Computed values

## tetragonal MgLi2SiSe4 (space group I-42m, tetragonal)
DFT-r2SCAN results
cell volume V (Z = 2): 376.5 Å³
volume per atom: 23.53 Å³

## β-CdTeO3 (space group Pnma)
DFT-PBE results
cell volume V: 1263 Å³
number of atoms in the cell: 80

## trigonal InAlPAs (space group P3m1, trigonal)
DFT-PBEsol results
cell volume V (4 atoms): 96.44 Å³

## alpha-Sn
PET-OMAD-S (machine-learned potential) results
cell volume V: 278.3 Å³
number of atoms in the cell: 8

## rhombohedral Mg4ZnS5 (space group R3m, rhombohedral)
SevenNet-l3i5+D3(BJ) (machine-learned potential) results
cell volume V (hexagonal axes): 651.8 Å³
number of formula units Z: 3

## Mg2Co (space group I4/mcm)
DFT-r2SCAN results
cell volume V (Z = 4): 206.6 Å³

## monoclinic MoP2O7 (space group P21/c, monoclinic)
r2SCAN+U results
cell volume V: 553.6 Å³
number of atoms in the cell: 40

## orthorhombic Sn2Ge2SeTe3 (space group Cmmm, orthorhombic)
DFT-PBEsol results
cell volume V: 436.9 Å³
number of formula units Z: 2
volume per atom: 27.30 Å³